TiMnCo2 in P4/mmm was studied in r2SCAN with spin–orbit coupling, where its MCA constant equals 0.55 MJ/m³, its magnetocrystalline energy equals 0.058 meV per magnetic atom, its anisotropy field Ba equals 1.2 T, its dimensionless magnetic hardness (κ) equals 0.72, its upper limit of the energy product equals 269 kJ/m³ and its spin magnetisation equals 1.16 T.

Co6NiAs4 in P-6m2 was studied in r2SCAN with spin–orbit coupling, where its MCA constant equals -0.79 MJ/m³, its magnetocrystalline energy equals -0.17 meV per magnetic atom and its spin magnetisation equals 0.20 T.

Li3MnFeO6 in C2 was studied in r2SCAN with spin–orbit coupling, where its MCA constant equals 0.32 MJ/m³ and its magnetocrystalline energy equals 0.098 meV per magnetic atom.

RaMn₂F₆ in P3̄1m, trigonal was studied in r2SCAN with spin–orbit coupling, where its MCA constant equals -0.13 MJ/m³, its magnetocrystalline energy equals -0.064 meV per magnetic atom and its spin magnetisation equals 0.75 T.

Within r2SCAN with spin–orbit coupling, Sr₃ScCrO₆ in R3̄c, rhombohedral is found to have a MCA constant of -0.042 MJ/m³ and a magnetocrystalline energy of -0.039 meV per magnetic atom.

Within r2SCAN with spin–orbit coupling, Ni5Ru in Pmmn is found to have a MCA constant of 0.13 MJ/m³, a dimensionless magnetic hardness (κ) of 0.42, an upper limit of the energy product of 175 kJ/m³ and a spin magnetisation of 0.99 T.

Within r2SCAN with spin–orbit coupling, ZrMnAu6 in C2/m is found to have a MCA constant of 0.18 MJ/m³, a magnetocrystalline energy of 0.16 meV per magnetic atom, an anisotropy field Ba of 1.2 T, a dimensionless magnetic hardness (κ) of 1.27, an upper limit of the energy product of 27 kJ/m³ and a spin magnetisation of 0.37 T.

Within r2SCAN with spin–orbit coupling, Fe6CoGe in P4/mmm is found to have a MCA constant of 0.36 MJ/m³, a magnetocrystalline energy of 0.030 meV per magnetic atom, an anisotropy field Ba of 0.41 T, a dimensionless magnetic hardness (κ) of 0.31, an upper limit of the energy product of 579 kJ/m³ and a spin magnetisation of 2.18 T.

LiTlMn2Cl6 in C2/c was studied in r2SCAN with spin–orbit coupling, where its MCA constant equals 0.026 MJ/m³ and its magnetocrystalline energy equals 0.022 meV per magnetic atom.

Within r2SCAN with spin–orbit coupling, TiNi₆Cu in P4/mmm, tetragonal is found to have a MCA constant of 0.12 MJ/m³, a magnetocrystalline energy of 0.011 meV per magnetic atom, an anisotropy field Ba of 1.2 T, a dimensionless magnetic hardness (κ) of 1.55, an upper limit of the energy product of 13 kJ/m³ and a spin magnetisation of 0.25 T.

RbMnIO₆ in P312, trigonal was studied in r2SCAN with spin–orbit coupling, where its MCA constant equals 0.086 MJ/m³ and its magnetocrystalline energy equals 0.076 meV per magnetic atom.

Within r2SCAN with spin–orbit coupling, Ta₈Fe in I4/mmm, tetragonal is found to have a MCA constant of -1.28 MJ/m³ and a magnetocrystalline energy of -1.2 meV per magnetic atom.